compound; symmetry; theory; result
tetragonal ThGa2; I4_1/amd, no. 141; DFT-r2SCAN; "C11 163 GPa; C12 73.7 GPa; C13 60.2 GPa; C33 211 GPa; C44 80.0 GPa; C66 89.1 GPa"
triclinic YAg7F12; P-1, no. 2; DFT-r2SCAN; "C45 -3.9 GPa; C46 -2.8 GPa; C56 -1.3 GPa"
tetragonal Ag3BiO3; I4_1, no. 80; DFT-r2SCAN; C16 -3.5 GPa
monoclinic Mg2AgAl2; C2/m, no. 12; DFT-r2SCAN; C46 -4.6 GPa
CuWO4; P21/c; DFT-r2SCAN; C46 -58.5 GPa
cubic Y12Ni6Ge; Im-3, no. 204; DFT-r2SCAN; "C11 95.9 GPa; C12 42.2 GPa; C44 23.8 GPa"
orthorhombic LaMnNi4; Cmmm, no. 65; DFT-r2SCAN; "C44 42.8 GPa; C55 75.2 GPa; C66 39.5 GPa"
La5O2NS4; C2/m; DFT-r2SCAN; "C44 41.8 GPa; C55 41.0 GPa; C66 42.8 GPa; C15 -13.0 GPa; C25 1.1 GPa; C35 -3.1 GPa"